{"formula": "C4H12Br2CuN20", "sg": "P4nc", "xc": "PBEsol+DMFT", "largest lasting moment of a d shell in the paramagnet [μB]": 0.741, "largest instantaneous moment of a d shell [μB]": 0.880}
{"formula": "Ir2MnMo", "sg": "P4/mmm", "xc": "PBEsol+DMFT", "largest lasting moment of a d shell in the paramagnet [μB]": 1.149, "largest instantaneous moment of a d shell [μB]": 2.313, "mass enhancement of the quasiparticles": 2.038}
{"formula": "B2 NiMn", "sg": "Pm-3m", "case": "Zn substituting for Ni, 1 in 16", "xc": "PBEsol+DMFT", "largest lasting moment of a d shell in the paramagnet [μB]": 3.531, "largest instantaneous moment of a d shell [μB]": 3.683}
{"formula": "CuNiZr2", "sg": "P21/m", "xc": "PBEsol+DMFT", "largest lasting moment of a d shell in the paramagnet [μB]": 0.045, "largest instantaneous moment of a d shell [μB]": 1.055, "mass enhancement of the quasiparticles": 1.046}